First-principles data

Calculations on SnGe4CSi2 in P1 with GGA-PBEsol yield a volume of 19.9 Å³ per atom.

Calculations on Ir1 O6 Pu1 Rb1 in C2/m with r²SCAN yield a calculated band gap with spin-orbit coupling of 0.00 eV.